PBEsol+D3(BJ)-ATM run on BaSnN2 [I-42d] finished: volume of the unit cell = 281.6 Å³, number of formula units Z = 4
HISS run on MnSnF6 [P-1] finished: volume of the unit cell (Z = 1) = 130.5 Å³, volume per atom = 16.32 Å³
HISS run on insizwaite (PtBi2) finished: volume of the unit cell (12 atoms) = 301.3 Å³
r2SCAN+U run on Sr(VO)2(AsO4)2 [P212121] finished: volume of the unit cell = 784.8 Å³, number of formula units Z = 4, volume per atom = 13.08 Å³
r2SCAN+rVV10 run on RbSrBr3 [R-3] finished: volume of the unit cell (hexagonal axes, 30 atoms) = 1217 Å³
DFT-r2SCAN run on Cs2AgInI6 [Fm-3m] finished: volume of the unit cell (Z = 4) = 1688 Å³
DFT-HSE06 run on AgAuNiSn [P3m1] finished: volume of the unit cell (4 atoms) = 70.69 Å³
DFT-PBEsol run on InP3 [R-3m] finished: volume of the unit cell (hexagonal axes, 24 atoms) = 469.7 Å³
PBE+D3(BJ) run on NbMoS4 [Pmma] finished: volume of the unit cell = 214.9 Å³, number of formula units Z = 2, volume per atom = 17.91 Å³
PBE+D3(BJ) run on MgPb5Se3Te3 [P3m1] finished: volume of the unit cell = 469.9 Å³, number of atoms in the cell = 12
DFT-PBE run on Pb4O(PO4)2 [C2] finished: volume of the unit cell (Z = 2) = 528.9 Å³
DFT-PBEsol run on Mg2HgS2Te [Imm2] finished: volume of the unit cell = 316.0 Å³, number of formula units Z = 2
DFT-r2SCAN run on SrHfPtAu2 [P21/m] finished: volume of the unit cell (Z = 16) = 1781 Å³
r2SCAN+rVV10 run on Zr3TiN4O2 [Cm] finished: volume of the unit cell = 260.5 Å³, number of formula units Z = 2
EAM (force field) run on PdAu [R-3m] finished: volume of the unit cell (hexagonal axes, Z = 3) = 95.06 Å³, volume per atom = 15.84 Å³
SevenNet-l3i5 (machine-learned potential) run on HfTi2S6 [C2/m] finished: volume of the unit cell (18 atoms) = 373.1 Å³, volume per atom = 20.73 Å³